Simulation summary

* ScMgPtIn [F-43m]: DFT-r2SCAN C11 114 GPa, C12 91.7 GPa, C44 57.0 GPa
* Y2Rh4ZnGa3 [P-4m2]: DFT-r2SCAN principal EFG component Vzz at the Y site -0.57 ×10²¹ V/m², electric field gradient asymmetry η at the yttrium nucleus 0.97, principal EFG component Vzz at the Zn site 0.31 ×10²¹ V/m², electric field gradient asymmetry η at the zinc nucleus 0.00, magnitude of CQ(Zn) 0.911 MHz, highest ν_NQR(Zn) 0.273 MHz
* HfGe2 [Cmcm], +1% uniaxial strain along [001]: DFT-r2SCAN longest Ge–X distance (X = first-shell neighbor) 2.871 angstrom, average transverse strain -0.286 %
* W3VC4 [P-6m2]: DFT-r2SCAN bulk resistivity at room temperature 43 micro-ohm cm
* RbOs2O6 beta-pyrochlore: revTPSS net magnetization 0.0 μB per atom
* Ac3NbO6Cl3 [P21/m]: DFT-r2SCAN mean atomic volume 18 Å3/atom
* WOBr4 [I4/m]: r²SCAN shifted to the HSE06 gap + spin-orbit coupling refractive index in the long-wavelength limit 2.84, ε_inf 8.08, 589 nm refractive index 3.86, birefringence Δn at long wavelengths 0.281, refractive-index anisotropy at 589 nm 0.693, photon energy at which the direct absorption coefficient reaches 1 μm⁻¹ 1.48 eV
* Sr3Ga2O6 [I4/mmm]: DFT-HSE06 a-axis length 3.854 angstrom, lattice parameter c 20.22 angstrom, volumetric mass density 5.511 g/cm^3, mean nearest-neighbor separation 2.075 angstrom
* film of Ge(111) on YF3(101): r²SCAN+rVV10 with HSE06 band edges barrier height for holes going from Ge to YF3 6.79 eV, barrier height for electrons going from YF3 to Ge -2.85 eV
* FeCoPd5 [R3m]: DFT-PBEsol density of states N(E) averaged over approximately EF ± 0.2 eV 0.981 states/eV per atom, spin polarization ratio near the Fermi energy -54.29 %, maximum local spin moment 2.970 Bohr magnetons
* Sr2AuAs2 [C2/m]: r²SCAN+rVV10 imaginary dielectric function ε2 (interband only) at 3 eV 12, imaginary dielectric function ε2 (interband only) at 5 eV 6.7
* 3R-AgScO2, scandium interstitial: r²SCAN with HSE06 band edges number of unpaired electrons per defect of charge +3 0.00, number of unpaired electrons per defect of charge +2 1, number of unpaired electrons per defect of charge +1 0.00, number of unpaired electrons per defect of charge 0 1, number of unpaired electrons per defect of charge -1 0.00, number of unpaired electrons per defect of charge -2 1